Within anisotropic Eliashberg theory in PBEsol, Na2PdH5 [P4/mmm] is found to have a T_c (aniso. Eliashberg) of 0.0 K.

SbSeS [#160] was studied in anisotropic Eliashberg theory in PBEsol, where its T_c (aniso. Eliashberg) equals 9.2 K.

Within anisotropic Eliashberg theory in PBEsol, LiAgB2 [R3m] is found to have a T_c (aniso. Eliashberg) of 33.0 K.

AlCaLi2 [#225] was studied in anisotropic Eliashberg theory in PBEsol, where its T_c (aniso. Eliashberg) equals 1.7 K.

ScHfBeAl3 [R-3m] was studied in anisotropic Eliashberg theory in PBEsol, where its T_c (aniso. Eliashberg) equals 0.2 K.

Within anisotropic Eliashberg theory in PBEsol, Ti6AuIn [Pm-3] is found to have a T_c (aniso. Eliashberg) of 1.8 K.

Within anisotropic Eliashberg theory in PBEsol, AgPd2H2 [#139] is found to have a T_c (aniso. Eliashberg) of 6.5 K.

Be2IrRu [#225] was studied in anisotropic Eliashberg theory in PBEsol, where its T_c (aniso. Eliashberg) equals 4.7 K.